Simulation summary

Sr2Ni2GeP (Aem2) by r2SCAN -> cell volume V (Z = 4) 518.4 Å³, volume per atom 21.60 Å³
Ni15S32 (C2/m) by r2SCAN -> cell volume V 1488 Å³, number of formula units Z 2, volume per atom 15.83 Å³
Sr3SbBr3 (Pm-3m) by HISS -> cell volume V (Z = 1) 265.5 Å³, volume per atom 37.93 Å³
MnFeNi2 (P4/mmm) by PBE -> cell volume V (4 atoms) 47.39 Å³
WNbS3Se (Pm) by PBE+D3(BJ) -> cell volume V 224.0 Å³, number of atoms in the cell 12
PtTa2Te6 (C2/m) by rVV10 -> cell volume V (18 atoms) 512.2 Å³
Bi5SbTe9 (Cm) by PBE+D3(BJ) -> cell volume V 1000 Å³, number of formula units Z 2, volume per atom 33.34 Å³
BaPd2GeAs (I4mm) by r2SCAN -> cell volume V 215.2 Å³, number of atoms in the cell 10
GdZn2 (Imma) by r2SCAN -> cell volume V (12 atoms) 241.4 Å³
La3Rh2ZnGa2 (Ima2) by PET-OMat-S (machine-learned potential) -> cell volume V 754.5 Å³, number of formula units Z 4, volume per atom 23.58 Å³
cubic InAs (F-43m) by PBE -> cell volume V (Z = 4) 236.7 Å³
HgMgSnSe2S2 (C2) by PET-OMAD-S (machine-learned potential) -> cell volume V (Z = 2) 373.0 Å³, volume per atom 26.64 Å³